With r2SCAN, from the optical spectrum, we obtain for YCu3O4 (space group Pm-3n) an intraband plasma frequency of 1.07 eV. With r2SCAN+rVV10, from the optical spectrum, we obtain for K2Cr3Te6 (space group C2/m) an intraband plasma frequency of 2.13 eV. Calculations on HoMgIn (space group P-62m) with r2SCAN+rVV10, from the optical spectrum yield an intraband plasma frequency of 1.88 eV. With r2SCAN, from the optical spectrum, we obtain for mu-phase Ta7Fe6 an intraband plasma frequency of 2.34 eV.